r2SCAN run on Pt2TiO6 (C2/m), temperature: 300 finished: τ_4ph⁻¹/τ_tot⁻¹ for heat-carrying modes (r2SCAN-BTE, T = 300 K) = 12.4 %, phonon mean free path at 50% cumulative lattice thermal conductivity at 300 K (BTE, r2SCAN) = 64.6 nm
r2SCAN run on orthorhombic LuAl3C3 (lutetium aluminum carbide) (Pbca), temperature: 300 finished: τ_4ph⁻¹/τ_tot⁻¹ for heat-carrying modes (r2SCAN-BTE, T = 300 K) = 18.5 %, phonon mean free path at 50% cumulative lattice thermal conductivity at 300 K (BTE, r2SCAN) = 11.5 nm